Zn2CdO3 (space group Cc, no. 9) was studied in r2SCAN, where its linear pressure coefficient of E_g equals 2.4 meV/GPa, its calculated V(dE_g/dV) equals -0.32 eV, its calculated derivative of the smallest direct gap with respect to ln V equals -0.32 eV and its K equals 133 GPa.
CuSeO4 (space group Pnma, no. 62) was studied in r2SCAN, where its linear pressure coefficient of E_g equals -28.4 meV/GPa, its calculated V(dE_g/dV) equals 1.64 eV, its logarithmic derivative of the magnetic moment with respect to volume equals -0.11 and its K equals 57.7 GPa.